{"formula": "Ti(10-10)/cubic GaN(100) stack", "xc": "r2SCAN+rVV10", "shortest film–substrate distance [Å]": 1.96, "interfacial dipole [eV]": -2.84}
{"formula": "Be1 S2 Zn1", "sg": "Pna21, no. 33", "case": "at 600 kelvin", "xc": "r2SCAN", "percentage ratio of third-order to harmonic forces under classical thermal sampling": 25, "percentage of the inverse lifetime of heat-carrying phonons due to four-phonon collisions": 12, "percentage of lattice thermal conductivity from wave-like tunnelling": 3}
{"formula": "Bi1 In1 O2 Sc1", "sg": "I4mm, no. 107", "case": "+1.2% biaxial strain parallel to (001)", "xc": "HSE06", "calculated band-gap energy [eV]": 0.00}
{"formula": "hexagonal Co(0001)/cubic CuI(110) stack", "xc": "r2SCAN+rVV10", "shortest film–substrate distance [Å]": 2.39, "interfacial dipole [eV]": 0.917}
{"formula": "Al4 C2 S1 Se1", "sg": "I-4, no. 82", "xc": "r2SCAN", "number of electrons in occupied 3p states per Al atom": 1.5, "number of electrons in occupied 2p states per C atom": 3.9, "band center ε_2p − E_VBM of occupied C states [eV]": -1.84, "number of electrons in occupied 4p states per Se atom": 4.6, "band center ε_4p − E_VBM of occupied Se states [eV]": -3.06, "number of electrons in occupied 3p states per S atom": 4.7}
{"formula": "Hf5Rh2In4", "sg": "Pbam", "xc": "r2SCAN", "nearest-neighbour Hf–Rh distance [Å]": 2.66, "nearest-neighbour Rh–In distance [Å]": 2.87, "NN Hf–Hf separation [Å]": 3.05}
{"formula": "Cl2 I4 Nb1 Rb2", "sg": "C2/m, no. 12", "xc": "r2SCAN+rVV10 shifted to the HSE06 gap", "calculated absorption threshold measured from the band-gap energy [eV]": 0.07, "threshold energy for direct absorption of 10 per micrometer [eV]": 2.80, "α at 589 nm (direct transitions only) [per μm]": 0.44, "ideal solar cell efficiency for a 0.5 μm thick absorber with direct absorption only [%]": 17.7}
{"formula": "Ag1 As1 O4", "sg": "C2/c, no. 15", "case": "at 600 kelvin", "xc": "r2SCAN", "κph [W/m·K]": 4.2, "lattice thermal conductivity without isotope scattering [W/m·K]": 4.2, "lattice thermal conductivity of a polycrystal with 100 nm grains [W/m·K]": 3.3, "phonon thermal diffusivity Dph [mm²/s]": 1.7, "ρc_v [MJ/(m³ K)]": 2.51, "specific-heat-weighted anharmonic phonon linewidth in percent of frequency": 3.4}
{"formula": "NdMg2(110)/cubic ZnS(110) stack", "xc": "r2SCAN+rVV10", "remark": "this method failed a lab check: work of separation", "work of separation (WoS) [J/m^2]": 1.57}
{"formula": "Lu2PdAg", "sg": "P4/mmm", "case": "+1.5% uniaxial strain along [110]", "xc": "MACE-MPA-0 (machine-learned potential)", "ΔE vs. the undeformed cell [meV/atom]": 1.297, "uniaxial stress σ (positive in tension) [GPa]": 1.295}
{"formula": "S2 Si1", "sg": "P21/c, no. 14", "case": "boron-on-silicon substitution (B_Si), in the growth regime where the defect forms most readily", "xc": "r2SCAN+rVV10 with HSE06 band edges", "formation energy in the +1 charge state with the Fermi level at the valence band maximum [eV]": 0.82, "formation energy in the 0 charge state with the Fermi level at the valence band maximum [eV]": 1.16, "formation energy in the -1 charge state with the Fermi level at the valence band maximum [eV]": 2.64}
{"formula": "MnNi3Zn4", "sg": "Immm", "xc": "r2SCAN", "site-resolved magnetic moment (Mn) [μB]": 3.73}
{"formula": "Li2PdPb2", "sg": "Fddd", "xc": "r2SCAN", "ε″ (interband, 0.5 eV)": 62, "ε″ (interband, 0.75 eV)": 30, "ε″ (interband, 1 eV)": 27, "ε″ (interband, 1.25 eV)": 21, "ε″ (interband, 1.5 eV)": 11, "ε″ (interband, 2 eV)": 7.8}
{"formula": "titanite-type CaSi2O5", "sg": "C2/c, no. 15", "xc": "optB88-vdW", "c33 [GPa]": 355, "c44 [GPa]": 23.0, "c66 [GPa]": 88.5}
{"formula": "La1 Zn4 Zr1", "sg": "P6/mmm, no. 191", "xc": "r2SCAN", "elastic constant C11 [GPa]": 170, "elastic constant C12 [GPa]": 45.0, "elastic constant C13 [GPa]": 45.7, "elastic constant C33 [GPa]": 127, "elastic constant C44 [GPa]": 40.6}
{"formula": "TlAgS", "sg": "Pnma", "case": "electrons", "xc": "r2SCAN + spin-orbit coupling", "remark": "The undoped crystal's own electrons and holes change the coefficient by 10 μV/K or more up to 10¹⁸ per cm³ at 600 K and up to 10¹⁹ at 900 K, and the second set's often at heavier doping and lower temperature too. Those values hang on the gap, and on giving electrons and holes the same relaxation time. r2SCAN usually makes a gap too narrow. HSE06 gives these bands a gap of 0.98 eV", "thermoelectric power (TEP) at 600 K with doping of 1e+18 per cubic centimetre [μV/K]": -450, "thermoelectric power (TEP) at 600 K with doping of 1e+19 per cubic centimetre [μV/K]": -290, "thermoelectric power (TEP) at 600 K with doping of 1e+20 per cubic centimetre [μV/K]": -114}
{"formula": "N1 P3 Sr6", "sg": "R-3, no. 148", "xc": "r2SCAN + spin-orbit coupling", "remark": "The undoped crystal's own electrons and holes change the coefficient by 10 μV/K or more up to 10¹⁸ per cm³ at 900 K, and the second set's often at heavier doping and lower temperature too. Those values hang on the gap, and on giving electrons and holes the same relaxation time. r2SCAN usually makes a gap too narrow; The holes are so heavy that they may hop rather than move in bands, which the calculation assumes", "carrier concentration n = p in the undoped material at 900 K [cm⁻³]": 1e+17}
{"formula": "Nb2 O5", "sg": "P21/m, no. 11", "xc": "r2SCAN and r2SCAN+rVV10", "highest polar LO phonon frequency [cm^-1]": 1025}
{"formula": "TiIrGe", "sg": "Pnma", "case": "(100) surface", "xc": "r2SCAN", "r²SCAN adsorption energy of F [eV]": -2.388}
{"formula": "Cd4MnFe4Al6S20", "sg": "C2", "xc": "r2SCAN", "largest local moment [μB]": 4.18, "magnetization [T]": 0.07, "FM stabilisation energy against the most favourable competing order [meV per magnetic atom]": -388}
{"formula": "Hf5 Ir6 Zn1", "sg": "Immm, no. 71", "xc": "r2SCAN", "Hf 5d PDOS at EF (states/eV/Hf atom)": 0.49, "Ir 5d PDOS at EF (states/eV/Ir atom)": 0.26, "Zn 3d PDOS at EF (states/eV/Zn atom)": 0.008}
{"formula": "minyulite (KAl2(PO4)2(OH)·4H2O)", "xc": "r2SCAN+rVV10", "averaged K self-IFC [N/m]": 45, "averaged Al self-IFC [N/m]": 349, "averaged H self-IFC [N/m]": 256, "averaged P self-IFC [N/m]": 1058, "averaged O self-IFC [N/m]": 442}
{"formula": "S", "sg": "P3121, no. 152", "measured": "S (Fddd): band gap 2.6 eV (300 K)", "xc": "HSE06", "calculated minimum direct energy gap [eV]": 3.28, "calculated electronic band gap Eg with SOC included [eV]": 2.94}
{"formula": "beta-SrNH", "case": "holes", "xc": "HSE06 + spin-orbit coupling", "thermoelectric power (TEP) at 900 K with doping of 1e+18 per cubic centimetre [μV/K]": 742, "thermoelectric power (TEP) at 900 K with doping of 1e+19 per cubic centimetre [μV/K]": 545, "thermoelectric power (TEP) at 900 K with doping of 1e+20 per cubic centimetre [μV/K]": 351, "thermoelectric power (TEP) at 900 K with doping of 1e+21 per cubic centimetre [μV/K]": 180}